Calculated properties

compound, space group, system, functional, remark, result
In2BP3O12, P63/m, -, r²SCAN, -, splitting of the top two valence bands 0.00 eV
tetragonal In2CuRh4Fe, P4/mmm, -, r²SCAN, -, B0 189 GPa
ZnLiCl3, -, sheet, r2SCAN+rVV10, -, ionization energy 8.2 eV
Y2SiO5(20-1)/Y2GeO5(20-1) junction, -, -, r2SCAN+rVV10, -, work of interfacial separation 2.44 J m-2; minimum interfacial distance 2.19 angstrom; potential step due to the interface dipole -0.247 eV
monoclinic Rb2CO3, P21/c, holes, HSE06 with spin–orbit coupling, "The holes are so heavy that they may hop rather than move in bands, which the calculation assumes", S at carrier concentration 1e+18 cm⁻³ and T = 300 K 779 uV/K; S at carrier concentration 1e+19 cm⁻³ and T = 300 K 580 uV/K; S at carrier concentration 1e+20 cm⁻³ and T = 300 K 382 uV/K; S at carrier concentration 1e+21 cm⁻³ and T = 300 K 182 uV/K
tetragonal Au2AgLa3, P4/mmm, -, r²SCAN, -, interband contribution to ε2 at 3 eV 4.8; interband contribution to ε2 at 5 eV 9.1
Y2CoGe4, Amm2, -, r²SCAN, -, interband contribution to ε2 at 0.5 eV 32; interband contribution to ε2 at 0.75 eV 31; interband contribution to ε2 at 1 eV 26; interband contribution to ε2 at 1.25 eV 20; interband contribution to ε2 at 1.5 eV 14; interband contribution to ε2 at 2 eV 19
FeAl6(001)/AgCu2PS4(010) junction, -, -, r2SCAN+rVV10, this method failed a lab check: work of separation, work of interfacial separation 1.64 J m-2
monoclinic Sn2Ge4SeTe5, Pm, "neutral Sn_{Ge} defect (next to 1 Se and 5 Te), 24-atom supercell, referenced to the pure elements", PET-MAD-S 1.6 (machine-learned potential), -, formation enthalpy -0.4 eV
thiospinel Co2NiS4, -, "neutral V_{Ni} defect, nickel-rich environment", r²SCAN, -, formation enthalpy 1.8 eV
orthorhombic MoNbS4, Pmmn, "sheet, 1-layer slab", MS-PBEl, -, E_vac − EF 6.0 eV
tetragonal Ga3Ag4MgBa2, P-4m2, -, r²SCAN, -, reflectivity for light of wavelength 450 nm 56 %; reflectivity for light of wavelength 550 nm 65 %; reflectivity for light of wavelength 633 nm 67 %; reflectivity for light of wavelength 650 nm 67 %